crystal, space group, method, result
η-carbide-type Zr3Zn3O, -, DFT (PBEsol), conventional cell volume 1720 Å³; number of formula units Z 16
NdAl3(BO3)4, R32, r2SCANh, conventional cell volume (hexagonal axes) 548.4 Å³; number of atoms in the cell 60
ScPdCu, Cmcm, DFT (PBEsol), conventional cell volume (Z = 4) 191.1 Å³
TiNb2Mn3, P4/mmm, DFT (PBEsol), conventional cell volume (6 atoms) 80.94 Å³
TaSiAs, P3112, DFT (r2SCAN), conventional cell volume 139.5 Å³; number of atoms in the cell 9
Hf2Te3Se, Pm, rev-vdW-DF2, conventional cell volume (18 atoms) 525.5 Å³
KInCl2, R-3m, PET-OMat-S (machine-learned potential), "conventional cell volume (hexagonal axes, Z = 3) 512.9 Å³; volume per atom 42.74 Å³"
Ge2SnSi3C6, P1, DFT (PBEsol), conventional cell volume (12 atoms) 144.8 Å³; volume per atom 12.07 Å³
Li2ZrMoO4, P-6m2, DFT (PBEsol), conventional cell volume (8 atoms) 78.21 Å³
InAsN2, P-4m2, PET-OMAD-S (machine-learned potential), conventional cell volume (Z = 1) 57.83 Å³
PdSi, P6_3/mmc, DFT (LDA), conventional cell volume 60.55 Å³; number of formula units Z 2
AuIn, P2_1/m, hybrid DFT (HSE06), conventional cell volume 170.2 Å³; number of atoms in the cell 8
Cd4TeSeS2, Cm, SevenNet-l3i5 (machine-learned potential), conventional cell volume 471.5 Å³; number of atoms in the cell 16
BaSrZnSb2, Cmc21, hybrid DFT (HSE06), conventional cell volume 682.7 Å³; number of atoms in the cell 20
Sr4CaAu2O8, I4/mmm, hybrid DFT (HSE06), conventional cell volume 438.9 Å³; number of atoms in the cell 30
Cu2GeSe3, Cc, PBE+D3(BJ), conventional cell volume 520.8 Å³; number of atoms in the cell 24; volume per atom 21.70 Å³
LaHg3, Pm-3m, DFT (PBEsol), conventional cell volume 102.1 Å³; number of atoms in the cell 4
GeSi11, P3m1, DFT (r2SCAN), conventional cell volume 244.1 Å³; number of atoms in the cell 12
delafossite AgInO2, -, PBE0, conventional cell volume (hexagonal axes) 177.5 Å³; number of formula units Z 3
HgZn5S5Se, P3m1, DFT (r2SCAN), conventional cell volume (12 atoms) 252.8 Å³; volume per atom 21.07 Å³
tetragonal perovskite BaTiO3, -, DFT (r2SCAN), conventional cell volume (Z = 1) 65.50 Å³
SrCaCuO2F2, Cmcm, DFT (PBEsol), conventional cell volume (Z = 4) 368.8 Å³
PbCaSn2O6, P4/mmm, SevenNet-0 (machine-learned potential), conventional cell volume (10 atoms) 137.1 Å³
NaAuSb, Pmmn, DFT (r2SCAN), conventional cell volume (Z = 4) 303.7 Å³
Ba2SbTaO6, P4/mmm, MACE-MPA-0 (machine-learned potential), conventional cell volume (10 atoms) 156.3 Å³; volume per atom 15.63 Å³
AuGaTe2, P4/nmm, PBE+D3(BJ), conventional cell volume 190.2 Å³; number of formula units Z 2; volume per atom 23.77 Å³
Ca4PdO6, R-3c, DFT (r2SCAN), conventional cell volume (hexagonal axes) 832.9 Å³; number of atoms in the cell 66; volume per atom 12.62 Å³
Mg4Zr2SnSiN8, P1, SevenNet-0+D3(BJ) (machine-learned potential), conventional cell volume 210.9 Å³; number of atoms in the cell 16
InGaO2, R3m, PW91, conventional cell volume (hexagonal axes) 207.1 Å³; number of formula units Z 3
Ca2Pt, Fm-3m, DFT (r2SCAN), conventional cell volume 333.8 Å³; number of atoms in the cell 12
AuAg, P-6m2, vdW-DF, conventional cell volume 37.51 Å³; number of formula units Z 1
AuCuGe4P4, P2/c, GAM, conventional cell volume 414.0 Å³; number of formula units Z 2; volume per atom 20.70 Å³